Simulation summary

monoclinic PtCoSi2 (space group P21)
functional: MACE-MPA-0 (machine-learned potential)
volume per atom: 13 Å3/atom